At the r2SCAN meta-GGA level, Cs2PbO3 (space group Cmcm) shows a mean on site force constant (Cs) of 39 N/m, a mean on site force constant (Pb) of 332 N/m and a mean on site force constant (O) of 119 N/m. At the r2SCAN+U level, KNiGa2(PO4)3·2H2O (space group C2/c) shows a mean on site force constant (K) of 18 N/m, a mean on site force constant (Ni) of 197 N/m, a mean on site force constant (Ga) of 350 N/m, a mean on site force constant (H) of 268 N/m, a mean on site force constant (P) of 1025 N/m and a mean on site force constant (O) of 395 N/m. At the r2SCAN meta-GGA level, AgZnInF6 (space group P-31c) shows a mean on site force constant (Ag) of 51 N/m, a mean on site force constant (Zn) of 176 N/m, a mean on site force constant (In) of 344 N/m and a mean on site force constant (F) of 107 N/m. At the r2SCAN meta-GGA level, Zn2GeSe4 (space group I-42m) shows a mean on site force constant (Zn) of 96 N/m, a mean on site force constant (Ge) of 215 N/m and a mean on site force constant (Se) of 131 N/m. According to r2SCAN meta-GGA, Eu2IrGa3 (space group P6_3/mmc) has a mean on site force constant (Eu) of 82 N/m, a mean on site force constant (Ir) of 119 N/m and a mean on site force constant (Ga) of 94 N/m. According to r2SCAN+rVV10, YMnInSe3 (space group P2_1/m) has a mean on site force constant (Y) of 118 N/m, a mean on site force constant (Mn) of 110 N/m, a mean on site force constant (In) of 20 N/m and a mean on site force constant (Se) of 92 N/m. According to r2SCAN meta-GGA, AgNi2VS4 (space group P-42m) has a mean on site force constant (Ag) of 59 N/m, a mean on site force constant (Ni) of 126 N/m, a mean on site force constant (V) of 319 N/m and a mean on site force constant (S) of 160 N/m. At the r2SCAN meta-GGA level, RhAs2 (space group P21/c) shows a mean on site force constant (Rh) of 263 N/m and a mean on site force constant (As) of 198 N/m.